With r2SCAN+U, we obtain for nickelaustinite (CaNi(AsO4)(OH)) a total magnetic moment per atom of 0.00 μ_B/atom. With r2SCAN, we obtain for Gd2TaO5 [No. 84] (remark: the magnetic order is undecided) a total magnetic moment per atom of 0.00 μ_B/atom. With r2SCAN, we obtain for CuF3 [No. 167] a total magnetic moment per atom of 0.00 μ_B/atom. With r2SCAN+rVV10, we obtain for PbIrCl6 [No. 2] a total magnetic moment per atom of 0.00 μ_B/atom. Calculations on Ge3Te4 [No. 166] with rev-vdW-DF2 yield a total magnetic moment per atom of 0.00 μ_B/atom. With r2SCAN, we obtain for the CoNi2Zn (10-10) surface [No. 166] (4.3 Å thick film) a total magnetic moment per atom of 0.79 μ_B/atom. Calculations on alpha-GeTe with r2SCAN+D4 yield a total magnetic moment per atom of 0.00 μ_B/atom. With r2SCAN+U, we obtain for NiGeF4 [No. 31] a total magnetic moment per atom of 0.00 μ_B/atom.